[DFT-r2SCAN] zircon-type ZrSiO4, nitrogen replacing oxygen (NO): charge-state transition level (+2/+1) referenced to the VBM = 0.26 eV, charge-state transition level (+1/0) referenced to the VBM = 0.57 eV, charge-state transition level (0/-1) referenced to the VBM = 1.69 eV
[r2SCAN with HSE06 band edges] cation-ordered wurtzite Zn3WN4, nitrogen vacancy (VN), Wyckoff site 2a, x = 0, y = 0.14, z = 0.62 (remark: further charges may be stable): charge-state transition level (-1/-2) referenced to the VBM = 3.27 eV, charge-state transition level (-1/-2) under the CBM = 0.58 eV, charge-state transition level (-2/-3) referenced to the VBM = 3.79 eV, charge-state transition level (-2/-3) under the CBM = 0.05 eV
[DFT-HSE06] α-quartz silica, carbon replacing silicon (CSi): charge-state transition level (+1/0) referenced to the VBM = 0.80 eV, charge-state transition level (+1/0) under the CBM = 6.98 eV
[DFT-HSE06] cubic gallium phosphide, nitrogen replacing phosphorus (NP) (remark: at or just beyond a band edge in HSE06): charge-state transition level (0/-1) referenced to the VBM = 2.28 eV, charge-state transition level (0/-1) under the CBM = -0.05 eV [lab value: GaP (F-43m): defect level below the conduction band = 0.01 eV (for N, isoelectronic trap (acceptor-like), N on P site), defect level below the conduction band = 0.01 eV (for N, isoelectronic acceptor, N on P site)]
[r2SCAN with HSE06 band edges] T2-MgAl2C2 (P-3m1), boron replacing carbon (BC): charge-state transition level (+1/0) referenced to the VBM = 0.36 eV, charge-state transition level (+1/0) under the CBM = 2.13 eV, charge-state transition level (0/-1) referenced to the VBM = 0.66 eV, charge-state transition level (0/-1) under the CBM = 1.84 eV
[r2SCAN with HSE06 band edges] zinc-blende GaAs (F-43m), Br on As's site (remark: further charges may be stable): charge-state transition level (+2/+1) referenced to the VBM = 1.23 eV, charge-state transition level (+2/+1) under the CBM = 0.12 eV
[r2SCAN with HSE06 band edges] BeSnP2 (I-42d), beryllium vacancy (VBe) (remark: further charges may be stable): charge-state transition level (+2/+1) referenced to the VBM = 0.32 eV, charge-state transition level (+2/+1) under the CBM = 1.33 eV, charge-state transition level (+1/0) referenced to the VBM = 0.68 eV, charge-state transition level (+1/0) under the CBM = 0.96 eV, charge-state transition level (0/-2) referenced to the VBM = 0.89 eV, charge-state transition level (0/-2) under the CBM = 0.75 eV
[DFT-HSE06] Mg5Se4S (Immm), bromine replacing selenium (BrSe), Wyckoff 4j, x = 0.5, y = 0, z = 0.3: charge-state transition level (+1/0) referenced to the VBM = 2.68 eV, charge-state transition level (+1/0) under the CBM = 0.01 eV
[r2SCAN+rVV10 with HSE06 band edges] V2O3(SeO3)2 (P21/c), sulfur replacing oxygen (S_O), crystallographic site 4e, x/a = 0.06, y/b = 0.54, z/c = 0.84 (remark: further charges may be stable): charge-state transition level (+4/+2) referenced to the VBM = 1.46 eV, charge-state transition level (+4/+2) under the CBM = 1.85 eV, charge-state transition level (+2/0) referenced to the VBM = 1.70 eV, charge-state transition level (+2/0) under the CBM = 1.60 eV
[DFT-r2SCAN] monoclinic HfO2 (P21/c), Y on Hf's site next to Y on Hf's site: charge-state transition level (-1/-2) referenced to the VBM = 0.24 eV
[r2SCAN+rVV10 with HSE06 band edges] TlSbP2Se6 (P21), chlorine replacing selenium (ClSe), Wyckoff site 2a, x = 0.09, y = 0.7, z = 0.23: charge-state transition level (+1/-1) referenced to the VBM = 1.12 eV, charge-state transition level (+1/-1) under the CBM = 0.95 eV
[DFT-HSE06] diamond cubic Si (Fd-3m), vacancy of Si next to interstitial Li (remark: the atom fills the vacancy): charge-state transition level (+1/0) referenced to the VBM = 0.15 eV, charge-state transition level (+1/0) under the CBM = 0.99 eV, charge-state transition level (0/-1) referenced to the VBM = 0.71 eV, charge-state transition level (0/-1) under the CBM = 0.43 eV, charge-state transition level (-1/-2) referenced to the VBM = 0.96 eV, charge-state transition level (-1/-2) under the CBM = 0.18 eV
[DFT-HSE06] PrBO3 (Pnma), B vacancy (remark: 4f levels left out): charge-state transition level (+2/+1) referenced to the VBM = 0.82 eV, charge-state transition level (+2/+1) under the CBM = 5.52 eV, charge-state transition level (+1/-1) referenced to the VBM = 2.30 eV, charge-state transition level (+1/-1) under the CBM = 4.04 eV, charge-state transition level (-1/-3) referenced to the VBM = 2.84 eV, charge-state transition level (-1/-3) under the CBM = 3.51 eV
[DFT-HSE06] rutile germania (P42/mnm), carbon replacing oxygen (CO) (remark: further charges may be stable): charge-state transition level (0/-1) referenced to the VBM = 2.13 eV, charge-state transition level (0/-1) under the CBM = 1.62 eV
[DFT-HSE06] amorphous ZrO2, Te on Zr's site, mean over sites (remark: this method failed its lab check; a learned potential made the glass): charge-state transition level (+2/0) referenced to the VBM = 2.18 eV, charge-state transition level (+2/0) under the CBM = 3.03 eV
[r2SCAN with HSE06 band edges] MgBeSn2P4 (I-4), praseodymium replacing magnesium (PrMg) (remark: 4f levels left out): charge-state transition level (+1/-1) referenced to the VBM = 1.59 eV, charge-state transition level (+1/-1) under the CBM = 0.28 eV
[r2SCAN+rVV10 with HSE06 band edges] BiAsSe3 (P21/m), Se vacancy, site 2e at 0.58 0.25 0.37 (remark: further charges may be stable; By its imaginary polar vibration the perfect crystal would distort at 0 K, and these numbers are for the undistorted form): charge-state transition level (+2/0) referenced to the VBM = 0.45 eV, charge-state transition level (+2/0) under the CBM = 0.29 eV
[r2SCAN with HSE06 band edges] MgGa2GeN4 (I-42m), germanium vacancy (VGe) (remark: further charges may be stable): charge-state transition level (+4/+3) referenced to the VBM = 0.58 eV, charge-state transition level (+4/+3) under the CBM = 2.85 eV, charge-state transition level (+3/+2) referenced to the VBM = 0.88 eV, charge-state transition level (+3/+2) under the CBM = 2.55 eV, charge-state transition level (+2/+1) referenced to the VBM = 1.16 eV, charge-state transition level (+2/+1) under the CBM = 2.26 eV
[r2SCAN+rVV10 with HSE06 band edges] Tl4SiS4 (Cc), selenium replacing sulfur (SeS), Wyckoff site 4a, x = 0.35, y = 0.35, z = 0.63 (remark: further charges may be stable): charge-state transition level (+2/0) referenced to the VBM = 0.01 eV, charge-state transition level (+2/0) under the CBM = 2.44 eV
[r2SCAN+rVV10 with HSE06 band edges] lanthanum diselenide (P21/c), arsenic replacing selenium (AsSe), crystallographic site 4e, x/a = 0.5, y/b = 0.68, z/c = 0.38: charge-state transition level (0/-1) referenced to the VBM = 0.01 eV, charge-state transition level (0/-1) under the CBM = 0.67 eV
[r2SCAN with HSE06 band edges] L-Mg2NF, vanadium replacing magnesium: charge-state transition level (+3/+2) referenced to the VBM = 0.53 eV, charge-state transition level (+3/+2) under the CBM = 3.08 eV, charge-state transition level (+2/+1) referenced to the VBM = 2.02 eV, charge-state transition level (+2/+1) under the CBM = 1.58 eV, charge-state transition level (+1/0) referenced to the VBM = 2.64 eV, charge-state transition level (+1/0) under the CBM = 0.96 eV
[PBE0] 2H-aluminum nitride, complex formed by gallium replacing aluminum and lithium replacing aluminum (GaAl–LiAl): charge-state transition level (+1/0) referenced to the VBM = 0.83 eV, charge-state transition level (0/-1) referenced to the VBM = 1.49 eV, charge-state transition level (-1/-2) referenced to the VBM = 2.19 eV
[r2SCAN with HSE06 band edges] NaBaP3O9 (P212121), hydrogen interstitial defect (H_i): charge-state transition level (+1/-1) referenced to the VBM = 3.97 eV, charge-state transition level (+1/-1) under the CBM = 3.48 eV
[DD-RSH-CAM] KBOF2 (P21/c), potassium vacancy (VK), crystallographic site 4e, x/a = 0.1, y/b = 0.09, z/c = 0.43 (remark: further charges may be stable): charge-state transition level (0/-1) referenced to the VBM = 3.94 eV, charge-state transition level (0/-1) under the CBM = 8.11 eV
[DD-RSH-CAM] Mg2GeS4 (Pnma), lithium replacing magnesium (LiMg), Wyckoff 4c, x = 0.23, y = 0.25, z = 0.5: charge-state transition level (+1/-1) referenced to the VBM = 1.19 eV, charge-state transition level (+1/-1) under the CBM = 3.07 eV
[DFT-HSE06] Mg2ZnO3 (Cmc21), magnesium vacancy (VMg): charge-state transition level (-1/-2) referenced to the VBM = 2.12 eV, charge-state transition level (-1/-2) under the CBM = 2.18 eV
[DFT-HSE06] amorphous TiO2, interstitial Co, mean over sites (remark: this method failed its lab check; a learned potential made the glass; the carrier often lies away from the defect): charge-state transition level (+1/0) referenced to the VBM = 3.56 eV, charge-state transition level (+1/0) under the CBM = 0.68 eV, charge-state transition level (+2/0) referenced to the VBM = 3.56 eV, charge-state transition level (+2/0) under the CBM = 0.69 eV
[r2SCAN+rVV10 with HSE06 band edges] Rb6InP3S14 (C2/c), indium vacancy (VIn): charge-state transition level (0/-1) referenced to the VBM = 1.40 eV, charge-state transition level (0/-1) under the CBM = 1.66 eV
[DD-RSH-CAM] CsLiHgTe2 (I-4m2), barium replacing cesium (BaCs) (remark: further charges may be stable): charge-state transition level (+1/-1) referenced to the VBM = 1.90 eV, charge-state transition level (+1/-1) under the CBM = 0.05 eV
[DFT-HSE06] Hg4BeSe5 (I-4), hydrogen interstitial defect (H_i): charge-state transition level (+1/0) referenced to the VBM = 0.62 eV, charge-state transition level (+1/0) under the CBM = 0.00 eV
[DD-RSH-CAM] Ag2GaAlTe4 (I-4), silicon replacing gallium (SiGa) (remark: further charges may be stable): charge-state transition level (+1/-1) referenced to the VBM = 1.45 eV, charge-state transition level (+1/-1) under the CBM = 0.52 eV
[r2SCAN+rVV10 with HSE06 band edges] TlLaGeSe4 (Pbca), lanthanum-on-thallium antisite (LaTl) (remark: further charges may be stable): charge-state transition level (+2/0) referenced to the VBM = 1.27 eV, charge-state transition level (+2/0) under the CBM = 0.72 eV